DFT results

AlNaSe2 (I4/mcm), start: r²SCAN | GW (G₀W₀@r2SCAN) | computed VBM–CBM gap 4.00 eV
WAl3 (Pmm2), neutral W-on-Al antisite (site 2 of 3), 32-atom cell | DFT-HSE06 | DOS near EF (about ±0.4 eV) 0.283 states/eV per atom
CaSr2BaSb2O (I4mm) | r2SCAN + SOC (remark: The undoped crystal's own electrons and holes change the coefficient by 10 μV/K or more up to 10¹⁸ per cm³ at 900 K, and the second set's often at heavier doping and lower temperature too. Those values hang on the gap, and on giving electrons and holes the same relaxation time. r2SCAN usually makes a gap too narrow. HSE06 gives these bands a gap of 1.27 eV) | undoped electrical conductivity over relaxation time along the a axis at 600 K 0.00021 ×10¹⁸ per Ω m s | undoped electrical conductivity over relaxation time along the a axis at 900 K 0.011 ×10¹⁸ per Ω m s | undoped conductivity σ along lattice vector c divided by scattering time τ at 600 K 2.6e-05 ×10¹⁸ per Ω m s | undoped conductivity σ along lattice vector c divided by scattering time τ at 900 K 0.0014 ×10¹⁸ per Ω m s
SnTa3S8 (P63mc) | DFT-r2SCAN | closest Ta–S contact distance 2.40 angstrom | closest Sn–S contact distance 2.64 angstrom
Ni3Si/Si(111), with Sb segregated at the interface | r2SCAN with HSE06 band edges (remark: this method failed its lab check) | Ec − EF at the interface 0.38 eV | EF − Ev at the interface 0.74 eV
ZnAuCuNb (P4mm) | DFT-r2SCAN | n(Nb 4d) per atom summed over filled states 4.4 | occupied Nb 4d band centre relative to EF -2.09 eV | n(Cu 3d) per atom summed over filled states 9.7 | occupied Cu 3d band centre relative to EF -3.38 eV | n(Au 5d) per atom summed over filled states 9.7 | occupied Au 5d band centre relative to EF -5.16 eV
Ag4EuSb2 (R-3m) | DFT-r2SCAN | local magnetic moment on Eu 6.86 μB
TcTi2Sr3O9 (C2/m) | r2SCAN+U | total magnetic moment per atom 0.00 μB/atom
zinc-blende InN, electrons as charge carriers | r2SCAN + SOC (remark: The undoped crystal's own electrons and holes change the coefficient by 10 μV/K or more up to 10¹⁸ per cm³ at 300 K, up to 10¹⁹ at 600 K and up to 10¹⁹ at 900 K, and the second set's often at heavier doping and lower temperature too. Those values hang on the gap, and on giving electrons and holes the same relaxation time. r2SCAN can close a real gap. HSE06 gives these bands a gap of 0.48 eV) | thermoelectric power at 600 K and a carrier density of 1e+18 cm⁻³ -55 uV/K | thermoelectric power at 600 K and a carrier density of 1e+19 cm⁻³ -72 uV/K
RhBa4AsBr2 (P2/m) | r2SCAN+rVV10 shifted to the HSE06 gap | RI (long-wavelength limit) 2.73 | ε_inf 7.46 | n at 589 nm 3.59 | birefringence Δn at long wavelengths 0.169 | birefringence at 589 nm 0.581 | photon energy at which the direct absorption coefficient reaches 1 μm⁻¹ 1.58 eV
Dy2LiCsS4 (Cmcm) | r2SCAN+rVV10 (remark: 4f levels left out) | convex hull distance ΔE_hull 15 meV per atom | ρ_calc 5.06 g/cc
Cd5HgS3Se3 (P3m1) | DFT-r2SCAN | conduction-band effective mass 0.10 m_0
Fr3IrF6 (C2/m) | DFT-r2SCAN | computed minimum direct band gap 2.87 eV | computed band gap including spin-orbit coupling 2.42 eV | computed direct band gap with SOC 2.47 eV
ordered Cd0.5Zn0.5O (P-4m2) | DFT-PBEsol (remark: without LO-TO splitting) | highest phonon wavenumber at q = 0 (without LO–TO splitting) 495 cm-1
SnMg2SiN4 (I-42m) | DFT-HSE06 | ε_inf 4.74 | refractive index 2.18 | linear birefringence 0.162 | optical reflectivity at photon energies below Eg 0.137 | electronic contribution to the polarizability 12.8 Å³ per formula unit
InCuAu2 (Fm-3m) | DFT-PBEsol | DOS near EF (about ±0.2 eV) 0.262 states/eV per atom | mean carrier speed at the Fermi energy 13.32 10⁵ m/s
NbCuS3 (Pnma), V(Nb), Δμ at the growth limit of lowest defect ΔHf | r2SCAN with HSE06 band edges | formation energy for EF in the middle of the band gap 1.90 eV
alpha-BeBr2 | r2SCAN and r2SCAN+rVV10 | static εr 4.0
V2OF5 (P1) | r2SCAN+U | electron m* at 14° relative to [011] 6.5 m_0 | electron eff. mass (14° off the (100) normal) 21 m_0 | electron m* at 2° relative to [01−1] 39 m_0
BiZr2Sc2Sb (I4mm), cell parameters taken from Sc2Ti2BiSb | DFT-PBEsol | lowest q = 0 optical phonon frequency ν_opt (minus sign if imaginary) 76.21 cm-1
ZnTlPO4(100) surface (P2_1), top layer Tl, then O | DFT-r2SCAN | surface formation energy 0.41 J/m^2
MnF2 (Pa-3), temp. 300 K | r2SCAN+U | median mean free path of heat-carrying phonons 5.0 nm | thermal-conductivity-weighted median phonon group velocity 2.5 km s⁻¹ | median lifetime of heat-carrying phonons 2.0 ps
C22H26N4O4 (P-1) | r2SCAN+rVV10 | second-order elastic constant C45 -5.4 GPa | second-order elastic constant C46 -0.7 GPa | second-order elastic constant C56 2.1 GPa
PdCaSb (P-6m2) | DFT-r2SCAN | mean atomic volume 23.4 Å³ per atom
C16H11ClOSe (P-1) | r2SCAN+rVV10 | energy separation between the two highest valence bands 0.04 eV
InScS3 (Cmc2_1), temp. 300 K | r2SCAN+rVV10 | intragranular κ_lat along the a axis (grain size 100 nm) 5.2 W/(m·K) | grain-interior phonon thermal conductivity parallel to b at 100 nm grain size 0.59 W/(m·K) | lattice thermal conductivity along the c axis within a single 100 nm grain 3.4 W/(m·K)
SnNi2Lu6 (Immm) | DFT-r2SCAN | unscreened free-carrier plasma energy ħω_p 1.53 eV | smallest eigenvalue of the unscreened plasma frequency tensor 1.42 eV | lowest plasmon frequency 14.12 eV | negative of the ratio of the real to the imaginary part of the permittivity at 633 nm 0.07 | solar-weighted absorptance of an optically thick sample 43 % | visible transmittance T_vis at a film thickness of 10 nm 27 %
Au4Si (I-42m) | PET-OMat-S (machine-learned potential) | lowest q = 0 optical phonon frequency ν_opt (minus sign if imaginary) 26.07 cm-1
RbTlBiBr6 (P312) | r2SCAN+rVV10 | density of states effective mass for electrons 2.3 m_0 | conduction-band effective DOS at 300 K 8.7e+19 per cm³ | gap to the next-higher conduction band in the same spin channel 2.47 eV | hole eff. mass 16 m_0 | m*_DOS,h 14 m_0 | valence-band effective DOS at 300 K 1.3e+21 per cm³
triclinic WO3 | DFT-r2SCAN | mean phonon frequency ⟨ω⟩ for W atoms 205 cm-1 | mean phonon frequency ⟨ω⟩ for O atoms 471 cm-1
PtZnLa2O6 (R-3) | DFT-PBEsol | computed largest spacing between adjacent energy levels near the Fermi level 1.818 eV | computed energy separation between the highest filled and lowest empty states 1.818 eV
Ag2IrLa3 (Cmmm) | DFT-r2SCAN | imaginary dielectric function ε2 (interband only) at 0.5 eV 77 | imaginary dielectric function ε2 (interband only) at 0.75 eV 40 | imaginary dielectric function ε2 (interband only) at 1 eV 25 | imaginary dielectric function ε2 (interband only) at 1.25 eV 18 | imaginary dielectric function ε2 (interband only) at 1.5 eV 16 | imaginary dielectric function ε2 (interband only) at 2 eV 15